DFT results

formula; symmetry; system; method; remark; result
NaLa2IrO6; P21/c; neutral O-site vacancy (V_O) (site 3 of 3), calculated in a cell of 40 atoms; r2SCAN+D3(BJ); -; "cell spin magnetic moment 6 μ_B; largest on-site spin moment 0.882 μ_B"
AlF3(10-14)/CdF2(110) junction; -; -; r2SCAN+rVV10 with HSE06 band edges; -; "valence band step from CdF2 to AlF3 -0.960 eV; conduction band step from CdF2 to AlF3 4.56 eV"
Mg5Ga5Sn; P-6m2; -; r2SCAN; -; Fermi-level density of states g(EF) in the presence of SOC 0.29 per eV per atom
CoPt2Pd; P4/mmm; (110) surface, 7.6 Å film; PBEsol; -; "electronic DOS in a window of about ±0.2 eV centered on the Fermi energy 1.176 states/eV per atom; spin polarization ratio near the Fermi energy -33.38 %; largest on-site spin moment 2.063 μ_B"
CaMg4Zn; Pmma; -; r2SCAN; -; "color coordinate L* 91; CIELAB red-green coordinate a* -1; b* value 0.00; C*ab 1"
Mn5As; Cmmm; -; r2SCAN; doubtful: it relaxed to a cell whose proportions differ from the given one's by over 8%; "longitudinal wave velocity of the polycrystalline aggregate 4.409 km s⁻¹; shear sound speed (polycrystalline) 2.708 km s⁻¹; Debye temperature ΘD from the average sound velocity 357.6 K"
Cd5ZnBr12; C2/m; -; r2SCAN+rVV10; -; "principal EFG component Vzz at the Zn site 0.177 ×10²¹ V/m²; asymmetry parameter of the electric field gradient at Zn 0.02; Zn NQCC (absolute value) 0.523 MHz; frequency of the uppermost Zn NQR line 0.157 MHz"
Ru5Al4Si; P4/mmm; -; r2SCAN; -; E_form -0.73 eV/atom
GaBNP; P3m1; -; HSE06; -; electronic DOS in a window of about ±0.2 eV centered on the Fermi energy 0.063 states/eV per atom
RbLi7Si2O8; C2/m; -; r2SCAN shifted to the HSE06 gap; -; "static refractive index n(0) 1.59; optical dielectric constant 2.52; 589 nm refractive index 1.60; static electronic birefringence 0.009; optical birefringence at 589 nm 0.010; Abbe value 67"
amorphous Ta2O5; -; interstitial Cu; HSE06; "this method failed its lab check; a learned potential made the glass"; "standard deviation of the (+3/+2) charge transition level above the VBM across sites 0.19 eV; standard deviation of the (+2/+1) charge transition level above the VBM across sites 0.30 eV"
MgHg4Se4Te; I-4m2; -; r2SCAN; -; cell volume per atom 30.0 Å³ per atom
Co3RhSi8; Pm-3m; -; r2SCAN; -; cell volume per atom 13.1 Å³ per atom
Ge4SeS3; P-1; Ge-site Ga (Ga_Ge), Wyckoff position 2i (0.38, 0.25, 0.88); r2SCAN+rVV10 with HSE06 band edges; -; "acceptor ionization energy (0/−) 0.55 eV; trap depth Ec − Et (0/−) 1.08 eV"
MoTiTe4; P-6m2; neutral Mo-site vacancy (V_Mo), 24-atom host supercell, chemical potentials taken from the elemental phases; LDA; doubtful: it includes the strain energy of another functional's geometry; formation energy E_f 2.99 eV
Cs2InCl5; P4/mmm; +1% uniaxial strain parallel to [100]; PBEsol; -; "energy relative to the unstrained structure 0.199 meV per atom; σ_uniaxial (tensile > 0) 0.180 GPa"